Q: What does PBEsol+DMFT give for ZrTiV2Mo4N8 [C2/m]?
A: The electronic heat capacity coefficient γ is 22.96 mJ/(mol K²).

Q: What does r²SCAN+U give for Y2Ni2O7 [Fd-3m]?
A: The isochoric heat capacity (50 K) is 20 J/(mol K), the isochoric heat capacity (100 K) is 65 J/(mol K), the isochoric heat capacity (200 K) is 152 J/(mol K), the isochoric heat capacity (298 K) is 201 J/(mol K), the isochoric heat capacity (600 K) is 252 J/(mol K) and the isochoric heat capacity (1000 K) is 266 J/(mol K).

Q: What does r²SCAN give for RhIrZnGa [F-43m]?
A: The energy above hull is 0.0 meV/atom, the cohesive energy is 4.76 eV/atom, the states at Fermi level is 0.24 per eV per atom, the unenhanced Sommerfeld coefficient is 2.24 mJ/(mol K²), the density is 13.25 g/cm³ and the formation energy with spin-orbit coupling is -0.532 eV/atom.

Q: What does r²SCAN give for MgNi2P [Pnma]?
A: The energy above hull is 0.0 meV/atom, the cohesive energy is 4.18 eV/atom, the states at Fermi level is 0.35 per eV per atom, the unenhanced Sommerfeld coefficient is 3.32 mJ/(mol K²) and the density is 5.71 g/cm³.

Task: estimate the r²SCAN result for OsBe4Si [F-43m].
Answer: energy above hull 0.0 meV/atom, cohesive energy 5.02 eV/atom, states at Fermi level 0.004 per eV per atom, unenhanced Sommerfeld coefficient 0.06 mJ/(mol K²), density 7.82 g/cm³ and formation energy with spin-orbit coupling -0.344 eV/atom

Q: What does PBEsol+DMFT give for Nb2FeCoNi2GaAl [Pmm2]?
A: The electronic heat capacity coefficient γ is 40.528 mJ/(mol K²).

Q: What does r²SCAN give for Zr2PdIn [P4/mmm]?
A: The energy above hull is 80 meV/atom, the cohesive energy is 4.97 eV/atom, the states at Fermi level is 0.70 per eV per atom, the unenhanced Sommerfeld coefficient is 6.60 mJ/(mol K²) and the density is 8.35 g/cm³.

Task: estimate the r²SCAN result for Ru3Rh [Pm-3m].
Answer: mean linear thermal expansion coefficient at 300 K 7.952 10⁻⁶/K, mean Grüneisen parameter at 300 K 2.619, heat capacity at constant pressure at 300 K 98.72 J/(mol K) and entropy at 298.15 K 125.40 J/(mol K)

Task: estimate the r²SCAN result for Nb2Mn3Ru [C2/m].
Answer: energy above hull 31 meV/atom, cohesive energy 4.92 eV/atom, states at Fermi level 1.04 per eV per atom, unenhanced Sommerfeld coefficient 14.76 mJ/(mol K²) and density 8.41 g/cm³

Q: What does PBEsol+DMFT give for Rh4Sn7Pb [P-43m]?
A: The electronic heat capacity coefficient γ is 9.90 mJ/(mol K²).

In experiments on AlB2 (P6/mmm), the heat capacity is 43.64 J/(mol K) (298.15 K).
Task: estimate the r²SCAN result for aluminium diboride (AlB2) [P6/mmm].
Answer: isochoric heat capacity (50 K) 1.8 J/(mol K), isochoric heat capacity (100 K) 12.0 J/(mol K), isochoric heat capacity (200 K) 33.3 J/(mol K), isochoric heat capacity (298 K) 47.1 J/(mol K), isochoric heat capacity (600 K) 64.8 J/(mol K) and isochoric heat capacity (1000 K) 70.8 J/(mol K)

Q: What does r²SCAN give for RhCu5Au4 [P4/mmm]?
A: The energy above hull is 29 meV/atom, the cohesive energy is 3.88 eV/atom, the states at Fermi level is 0.46 per eV per atom, the unenhanced Sommerfeld coefficient is 10.8 mJ/(mol K²), the density is 14.17 g/cm³ and the formation energy with spin-orbit coupling is -0.030 eV/atom.

Task: estimate the r²SCAN+rVV10 result for amorphous Si58B33Ti9 oxide (remark: a learned potential made the glass).
Answer: vibrational entropy at 300 K 1.72 k_B per atom and zero-point energy 110 meV/atom

Task: estimate the r²SCAN result for Y2Cu4AuGa3 [P-4m2].
Answer: energy above hull 82 meV/atom, cohesive energy 4.02 eV/atom, states at Fermi level 0.54 per eV per atom, unenhanced Sommerfeld coefficient 12.7 mJ/(mol K²), density 8.11 g/cm³ and formation energy with spin-orbit coupling -0.450 eV/atom

Q: What does r²SCAN give for Ca8NiIn2 [C2/m]?
A: The energy above hull is 61 meV/atom, the cohesive energy is 2.62 eV/atom, the states at Fermi level is 0.65 per eV per atom, the unenhanced Sommerfeld coefficient is 16.7 mJ/(mol K²) and the density is 2.92 g/cm³.

Task: estimate the r²SCAN result for Hf5Mn4Ni [P4/mmm].
Answer: energy above hull 110 meV/atom, cohesive energy 5.04 eV/atom, states at Fermi level 0.64 per eV per atom, unenhanced Sommerfeld coefficient 15.0 mJ/(mol K²), density 11.72 g/cm³ and formation energy with spin-orbit coupling -0.115 eV/atom

Q: What does r²SCAN give for MgZrAg2 [P4/mmm]?
A: The energy above hull is 61 meV/atom, the cohesive energy is 3.39 eV/atom, the states at Fermi level is 0.56 per eV per atom, the unenhanced Sommerfeld coefficient is 5.28 mJ/(mol K²) and the density is 7.22 g/cm³.

Q: What does r²SCAN give for ScZrNi2Al4 [Amm2]?
A: The energy above hull is 0.0 meV/atom, the cohesive energy is 4.86 eV/atom, the states at Fermi level is 0.24 per eV per atom, the unenhanced Sommerfeld coefficient is 4.64 mJ/(mol K²) and the density is 4.79 g/cm³.

Task: estimate the r²SCAN result for Ni2Zn3Si [Fd-3m].
Answer: vibrational entropy (50 K) 15.6 J/(mol K), vibrational entropy (100 K) 58.8 J/(mol K), vibrational entropy (200 K) 134.4 J/(mol K), vibrational entropy (298 K) 187.2 J/(mol K), vibrational entropy (600 K) 287.4 J/(mol K) and vibrational entropy (1000 K) 363.0 J/(mol K)

Q: What does r²SCAN give for Sc5PTe4 [R-3m]?
A: The energy above hull is 72 meV/atom, the cohesive energy is 4.64 eV/atom, the states at Fermi level is 0.62 per eV per atom, the unenhanced Sommerfeld coefficient is 14.6 mJ/(mol K²), the density is 5.28 g/cm³ and the formation energy with spin-orbit coupling is -1.371 eV/atom.

Q: What does r²SCAN give for Mn2Co2IrPtGa2 [P-4m2]?
A: The energy above hull is 0.0 meV/atom, the cohesive energy is 4.76 eV/atom, the states at Fermi level is 0.33 per eV per atom, the unenhanced Sommerfeld coefficient is 6.24 mJ/(mol K²), the density is 11.95 g/cm³ and the formation energy with spin-orbit coupling is -0.455 eV/atom.

Task: estimate the r²SCAN result for Ca5Ir19Si12 [P-62m].
Answer: energy above hull 0.0 meV/atom, cohesive energy 6.50 eV/atom, states at Fermi level 0.30 per eV per atom, unenhanced Sommerfeld coefficient 25.6 mJ/(mol K²), density 12.42 g/cm³ and formation energy with spin-orbit coupling -0.865 eV/atom

Q: What does r²SCAN give for La4CuSn8 [Pmm2]?
A: The energy above hull is 15 meV/atom, the cohesive energy is 4.20 eV/atom, the states at Fermi level is 0.44 per eV per atom, the unenhanced Sommerfeld coefficient is 13.7 mJ/(mol K²), the density is 7.04 g/cm³ and the formation energy with spin-orbit coupling is -0.685 eV/atom.

Q: What does r²SCAN+rVV10 give for amorphous Si63Y25Al12 oxide (remark: a learned potential made the glass)?
A: The vibrational entropy at 300 K is 1.91 k_B per atom and the zero-point energy is 93.1 meV/atom.